rVV10 predicts that 3R-NbSe2 (R3m) has an electronic density of states near the Fermi level (within about 0.2 eV) of 0.994 states/eV per atom and an average vF of 2.237 10⁵ m/s. HSEsol predicts that Lu₂CuAl₃ (#156) has an electronic density of states near the Fermi level (within about 0.2 eV) of 0.310 states/eV per atom. HSE06 hybrid DFT gives CaPdNiP₂ (#119) an electronic density of states near the Fermi level (within about 0.2 eV) of 0.312 states/eV per atom, a VRH shear modulus G of 61.15 GPa, an E_Hill of 158.1 GPa, a single-crystal elastic constant C11 of 204.2 GPa, a single-crystal elastic constant C12 of 66.87 GPa and a single-crystal elastic constant C13 of 94.20 GPa. HSE06 hybrid DFT predicts that Pd5Al3 (Cmmm) has an electronic density of states near the Fermi level (within about 0.2 eV) of 0.249 states/eV per atom. r2SCAN meta-GGA predicts that InAl3N2As2 (Cm) (on the lattice of GaAl3N2As2) has an electronic density of states near the Fermi level (within about 0.2 eV) of 0.036 states/eV per atom. DFT (PBEsol) predicts that InGaNBi (#156) has an electronic density of states near the Fermi level (within about 0.2 eV) of 0.269 states/eV per atom. vdW-DF-cx predicts that AuCuAg (#156) has an electronic density of states near the Fermi level (within about 0.2 eV) of 0.279 states/eV per atom. optPBE-vdW gives the (110) surface of LaTa2Fe3 (P4/mmm) (4.3 Å film) an electronic density of states near the Fermi level (within about 0.2 eV) of 1.183 states/eV per atom, a spin polarisation in the vicinity of the Fermi level of -26.08 % and a maximum local spin moment of 1.641 Bohr magnetons. DFT (PBEsol) predicts that La₂CuSn₆ (#38) (+3% isotropic strain within the (001) plane) has an electronic density of states near the Fermi level (within about 0.2 eV) of 0.317 states/eV per atom, a strain energy of 17.41 meV atom⁻¹ and a mean in-plane stress σ∥ (positive = tensile) of 3.382 GPa. HSE06 hybrid DFT gives inverse perovskite La₃InO (at a pressure of 1 GPa) an electronic density of states near the Fermi level (within about 0.2 eV) of 0.474 states/eV per atom. HSE06 hybrid DFT gives the (101) surface of AuAg2S2 (I4/mmm) (7.2 Å film) an electronic density of states near the Fermi level (within about 0.2 eV) of 0.410 states/eV per atom. AM05 gives RuNiCuAl₂ (#107) (+2.4% [110] uniaxial strain, lateral dimensions fixed) an electronic density of states near the Fermi level (within about 0.2 eV) of 0.455 states/eV per atom. HSE03 gives NiCuSn (#74) (at a pressure of 4.5 GPa) an electronic density of states near the Fermi level (within about 0.2 eV) of 0.357 states/eV per atom. DFT (PBEsol) predicts that Cr3Si-type Mo₃Al (remark: doubtful: the average over energy may be far from the value at the Fermi level itself, and can even change the other way) has an electronic density of states near the Fermi level (within about 0.2 eV) of 0.435 states/eV per atom. r2SCAN meta-GGA gives VIr₂Zn (#123) (at a pressure of 8 GPa) an electronic density of states near the Fermi level (within about 0.2 eV) of 0.704 states/eV per atom and an average vF of 5.189 10⁵ m/s. DFT (PBEsol) gives Cu₂Co₂PtNi (#123) (+1% isotropic strain within the (001) plane) an electronic density of states near the Fermi level (within about 0.2 eV) of 1.144 states/eV per atom, a spin polarisation in the vicinity of the Fermi level of -69.21 %, a maximum local spin moment of 1.716 Bohr magnetons, a strain energy of 1.619 meV atom⁻¹ and a mean in-plane stress σ∥ (positive = tensile) of 1.998 GPa.